[hybrid DFT (HSE06)] chalcopyrite MgSiP2 (space group I-42d), +0.5% uniaxial strain along [100]: calculated energy band gap = 1.98 eV [experiment: unstrained MgSiP2 (chalcopyrite, I-42d): band gap 2.03 eV (298 K, pseudodirect, E perpendicular to c, photoconductivity)]
[hybrid DFT (HSE06)] SrSc2S3O (space group Cmc21): calculated energy band gap = 1.96 eV
[DFT (PBEsol)] Fe4Al3GaGe4 (space group I4mm): calculated energy band gap = 0.00 eV
[HLE17] mullite-type Bi2Fe4O9, structure from r2SCAN with a Hubbard U correction: calculated energy band gap = 1.78 eV [experiment: optical gap 2.13 eV (mullite-type, powder, direct transition, calcined above 873 K, diffuse reflectance)]
[hybrid DFT (HSE06)] InP (space group I4/m), at 2 GPa: calculated energy band gap = 0.00 eV [experiment: InP (zincblende, F-43m) at ambient pressure: band gap 1.42 eV (0 K)]
[r2SCAN+rVV10] As2TeSe2 (space group C2/m): calculated energy band gap = 0.72 eV [experiment: As2TeSe2 (amorphous): optical gap 1.0 eV (298 K, photon energy where absorption coefficient is about 8 cm-1, optical transmission)]
[GW (G0W0@r2SCAN)] YSiTe3 (space group P-31m): calculated energy band gap = 1.89 eV
[r2SCAN+rVV10] RbAgCdTe2 (space group I-4m2): calculated energy band gap = 1.35 eV
[DFT (PBEsol)] IrPt4 (space group I4/m), [110] axis strained by +2%, remaining dimensions unchanged: calculated energy band gap = 0.00 eV
[DFT (r2SCAN)] SrCaAg2P2 (space group P-3m1): calculated energy band gap = 0.51 eV
[hybrid DFT (HSE06)] Rb2AgF4 (space group I4/mmm): calculated energy band gap = 0.13 eV
[DFT (r2SCAN)] Na2CaLaF8 (space group Pmmm): calculated energy band gap = 0.00 eV
[hybrid DFT (HSE06)] FeRhAs (space group P21/m): calculated energy band gap = 0.00 eV
[AM05] TiVMo6 (space group P4/mmm): calculated energy band gap = 0.00 eV
[HISS] C7H9NO2S (space group P1): calculated energy band gap = 5.48 eV
[hybrid DFT (HSE06)] FePd2Se2 (space group Ibam): calculated energy band gap = 0.00 eV
[HSE06+D3(BJ)] TaSeS (space group P-3m1), at the lattice parameters of ZrSeS: calculated energy band gap = 0.00 eV [experiment: unstrained TaSeS (phase not stated): band gap 0 eV (a metal, no gap)]
[DFT (r2SCAN)] Bi2O2(SeO4) (space group Ccce): calculated energy band gap = 2.74 eV
[DFT (r2SCAN)] SrPb2UO8 (space group Cmmm): calculated energy band gap = 1.31 eV
[DFT (r2SCAN)] LaTiGe (space group I4/mmm): calculated energy band gap = 0.00 eV
[r2SCAN+rVV10] BaSc2Se4 (space group Cmcm): calculated energy band gap = 0.87 eV
[hybrid DFT (HSE06)] Ti5Mo (space group Cmmm): calculated energy band gap = 0.00 eV
[hybrid DFT (HSE06)] PbGe4Se5 (space group Immm): calculated energy band gap = 0.25 eV
[hybrid DFT (HSE06)] AgInTe1.5S0.5 (space group I-42d), random alloy: calculated energy band gap = 0.97 eV